Computed values

- SnP (P-3m1): PBE volume of the conventional unit cell (Z = 2) 104.7 Å³
- VFe2In (Fm-3m): LDA cell volume V (16 atoms) 197.8 Å³, volume per atom 12.36 Å³
- GdOs4B4 (P4_2/n): PBE+U unit cell volume (Z = 2) 230.6 Å³, volume per atom 12.81 Å³
- HfN (P6_3/mmc): SevenNet-l3i5 (machine-learned potential) cell volume V (Z = 2) 46.77 Å³
- Ca3La6BC2Ge3 (C2/m): MACE-MPA-0 (machine-learned potential) unit cell volume 782.5 Å³, number of formula units Z 2
- Ti4Ru5Ga (P4/mmm): r2SCAN cell volume V 142.3 Å³, number of atoms in the cell 10
- Sb2SeS2 (P21/m): PBEsol unit cell volume 252.2 Å³, number of atoms in the cell 10
- La2ZnAs4 (I-4m2): r2SCAN unit cell volume (14 atoms) 334.9 Å³
- Cd2HfSnO6 (R3): r²SCANh cell volume (hexagonal axes) 389.7 Å³, number of formula units Z 3
- fluorite-type Al2Cu: PBE unit cell volume 194.1 Å³, number of formula units Z 4
- VO(AsO4) (P1): r²SCAN+U unit cell volume 180.2 Å³, number of atoms in the cell 14, volume per atom 12.87 Å³
- ZrTaSi2 (Pmmm): PBE unit-cell volume (Z = 1) 67.79 Å³
- SnGe3 (Cm): LDA unit cell volume 196.6 Å³, number of formula units Z 2, volume per atom 24.58 Å³
- 1T-ZrTe2: r²SCAN+D3(BJ) conventional cell volume (3 atoms) 92.20 Å³
- Cu3CdTi4O12 (Im-3): r²SCAN+D4 volume of the unit cell 400.0 Å³, number of formula units Z 2
- Ba2HfO4 (I4/mmm): PBEsol unit cell volume (Z = 2) 230.8 Å³
- Ba3ZnO4 (R-3c): MACE-MPA-0 (machine-learned potential) unit cell volume (hexagonal axes, Z = 6) 933.2 Å³, volume per atom 19.44 Å³
- HfTaGe (I4/mmm): r2SCAN unit-cell volume (Z = 4) 218.7 Å³
- Ba2MgAu (P4/mmm): BEEF-vdW unit cell volume 148.6 Å³, number of atoms in the cell 4
- CdHgZnTe3 (Imm2): PET-OMAD-S+D3(BJ) (machine-learned potential) cell volume V 371.7 Å³, number of formula units Z 2
- HfFeIrTl (F-43m): r2SCAN cell volume 261.7 Å³, number of formula units Z 4, volume per atom 16.36 Å³
- tetragonal Mn2Sb: AM05 volume of the unit cell (6 atoms) 89.64 Å³
- La2Fe2Ge2N (C2/m): r2SCAN volume of the unit cell 265.9 Å³, number of atoms in the cell 14
- CuAu3In8 (Pm-3m): rMS-RPBEl unit cell volume (12 atoms) 275.3 Å³, volume per atom 22.94 Å³
- Ta3Nb2VN6 (P-6): PBE conventional cell volume 134.6 Å³, number of atoms in the cell 12
- Mg3ZnSe4 (Cmmm): r2SCAN unit cell volume 320.3 Å³, number of formula units Z 2
- ZrNiZnAl (P-6m2): SevenNet-0 (machine-learned potential) unit cell volume 126.1 Å³, number of atoms in the cell 8
- Be4IrO7 (F-43m): r2SCAN unit-cell volume (Z = 4) 433.9 Å³, volume per atom 9.040 Å³
- InGa2Bi2 (P4/mbm): r²SCAN+rVV10 volume of the conventional unit cell (Z = 2) 255.4 Å³, volume per atom 25.54 Å³
- face-centered cubic Cu: SevenNet-l3i5 (machine-learned potential) cell volume V (4 atoms) 47.17 Å³
- TlCaAl3Si5O16 (P-1): r²SCAN+rVV10 unit cell volume 693.7 Å³, number of formula units Z 2
- K2W2O7 (P2_1/c): r2SCAN unit-cell volume 320.5 Å³, number of formula units Z 2